We ran r2SCAN+U on K2TlPu3O12 (space group R-3m) and found that its volume of the conventional unit cell (hexagonal axes) is 936.4 Å³ and its number of formula units Z is 3.
We ran r2SCAN on monoclinic CoNi₂Sn₄ (space group C2/m) and found that its volume of the conventional unit cell is 247.0 Å³ and its number of formula units Z is 2.
We ran MACE-MPA-0+D3(BJ) (machine-learned potential) on cubic HfSiO₄ (space group F4̄3m) and found that its volume of the conventional unit cell is 558.2 Å³ and its number of atoms in the cell is 24.
When SrZrPd2 (space group P4/mmm) is calculated with SevenNet-l3i5 (machine-learned potential), the volume of the conventional unit cell is 89.56 Å³ and the number of atoms in the cell is 4.
We ran MACE-MPA-0 (machine-learned potential) on Sr2Fe2OS2H2 (space group I4/mmm) and found that its volume of the conventional unit cell is 303.6 Å³ and its number of atoms in the cell is 18.
When monoclinic Ca₅Pt₄ (space group C2/m) is calculated with r2SCAN, the volume of the conventional unit cell (Z = 2) is 432.0 Å³.
When GdRh2Zn (space group P4/mmm) is calculated with r2SCAN, the volume of the conventional unit cell is 65.96 Å³ and the number of formula units Z is 1.
When orthorhombic Mg₂HgSTe₂ (space group Imm2) is calculated with mBEEF, the volume of the conventional unit cell (12 atoms) is 365.9 Å³ and the volume per atom is 30.49 Å³.